Simulation summary

* orthorhombic chromium oxybromide (CrOBr) (#59), sheet, layer number N = 1: DFT-LDA cleavage energy 0.2 J/m2
* rhombohedral indium monotelluride (InTe) (#160), sheet, 3 layers thick: PBE+D3(BJ) cleavage energy 0.3 J/m2
* hexagonal boron nitride (BN) (#187), sheet, layer number N = 1: DFT-LDA cleavage energy 0.2 J/m2
* rhombohedral carbon (C) (#166), sheet, 3 layers thick: DFT-LDA (remark: doubtful: the k-mesh, or the interpolation on it, may be too coarse) cleavage energy 0.3 J/m2
* trigonal MoSSe (#156), sheet, 3 layers thick: r²SCAN+D3(BJ) cleavage energy 0.5 J/m2
* monoclinic ordered InTe0.25Se0.5S0.25 (#8), sheet, 2 layers thick: PBE+D3(BJ) cleavage energy 0.3 J/m2
* trigonal HfSSe (#156), sheet, 2 layers thick: PET-OMAD-S+D3(BJ) (machine-learned potential) cleavage energy 0.7 J/m2
* 1T-niobium diselenide, sheet, layer number N = 1: PBE+D3(BJ) cleavage energy 0.6 J/m2
* orthorhombic ordered W0.5Mo0.5Te2 (#31), sheet, 2 layers thick: PBE+D3(BJ) cleavage energy 0.6 J/m2
* monoclinic arsenic triselenide, sheet, 2 layers thick: r²SCAN+D3(BJ) cleavage energy 0.4 J/m2
* monoclinic ordered Hf0.6Zr0.4S2 (#12), sheet, 2 layers thick: PBE+D3(BJ) cleavage energy 0.4 J/m2
* hexagonal MoPI (#186), sheet, 2 layers thick: rev-vdW-DF2 cleavage energy 1.0 J/m2
* Janus SnSSe (P3m1), sheet, 3 layers: PBE+D3(BJ) cleavage energy 0.4 J/m2
* monoclinic ordered MoSSe0.5Te0.5 (#6), sheet, 2 layers thick: SevenNet-0+D3(BJ) (machine-learned potential) cleavage energy 0.5 J/m2
* Sn3S5Se (Cm), sheet, 1 layer: PBE+D3(BJ) cleavage energy 0.3 J/m2
* monoclinic WSSe (#8), sheet, 2 layers thick: PBE+D3(BJ) cleavage energy 0.6 J/m2
* monoclinic TaWS2Te2 (#8), sheet, layer number N = 1: vdW-DF-cx cleavage energy 0.6 J/m2
* trigonal HfSeTe (#156), sheet, layer number N = 1: GGA-PBE (remark: doubtful: it includes the strain energy of another functional's geometry) cleavage energy -0.1 J/m2
* FeBi2Se4 (R-3m), sheet, 2 layers: DFT-LDA cleavage energy 0.3 J/m2
* monoclinic indium aluminum telluride (InAlTe3) (#8), sheet, layer number N = 1: PBE+D3(BJ) cleavage energy 0.3 J/m2
* monoclinic Sn3S2Se4 (#8), sheet, layer number N = 1: PBE+D3(BJ) cleavage energy 0.3 J/m2
* rhombohedral SbVC2 (#160), sheet, 3 layers thick: PBE+D3(BJ) cleavage energy 0.5 J/m2
* TiOCl (Pmmn), sheet, 2 layers: rev-vdW-DF2 cleavage energy 0.2 J/m2
* monoclinic BiSb3Te6 (#6), sheet, layer number N = 1: PET-OMat-S+D3(BJ) (machine-learned potential) cleavage energy 0.4 J/m2
* orthorhombic lead selenide (PbSe) (#63), sheet, 2 layers thick: DFT-LDA cleavage energy 0.4 J/m2
* TiOBr (Pmmn), sheet, 1 layer: PBE+D3(BJ) cleavage energy 0.3 J/m2
* rhombohedral cadmium chloride (CdCl2) (#166), sheet, 2 layers thick: PBE+D3(BJ) cleavage energy 0.2 J/m2
* γ-gallium selenide (#160), sheet, layer number N = 1: rVV10 cleavage energy 0.3 J/m2
* monoclinic CaH4CdO4 (#10), sheet, layer number N = 1: PBE+D3(BJ) cleavage energy 0.5 J/m2
* rhombohedral lead cadmium telluride (PbCdTe2) (#160), sheet, 3 layers thick: DFT-LDA cleavage energy 0.2 J/m2
* Bi2Sb4Te9 (C2/m), sheet, 2 layers: PET-OMat-S+D3(BJ) (machine-learned potential) cleavage energy 0.4 J/m2
* SnPtS4 (P2/m), sheet, 1 layer: vdW-DF-cx cleavage energy 0.4 J/m2